Simulation summary

When tetragonal In2GaP3 in I-4m2 (at 2 GPa) is calculated with optB88-vdW, the calculated smallest direct gap is 0.693 eV.
When orthorhombic CsRbPtSe2 in Imm2 is calculated with r²SCAN+rVV10 shifted to the HSE06 gap, the calculated onset above band gap is 0.69 eV, the onset of direct absorption at 10 per μm is 3.20 eV, the direct absorption at 589 nm is 0.00 per μm and the efficiency of an ideal solar cell 0.5 μm thick by direct absorption is 6.1 %.